First-principles data

Calculations on La2TiO2N2 (I4/mmm) with r²SCANh yield a calculated E_g (direct) of 1.34 eV, a density of 6.54 g/cc and a ΔE vs. competing phases of 15 meV per atom.
Calculations on palladium chloride (C2/m) with hybrid DFT (HSE06) yield a calculated energy gap of 2.21 eV.
Calculations on LiMgMn2S4 (I-4) with DFT (r2SCAN) (remark: the magnetic order is undecided) yield a net spin moment of 1.12 μ_B/atom.
Calculations on TlOH·H2O (Pc) with vdW-DF2 yield a cell volume per atom of 13.1 Å3/atom.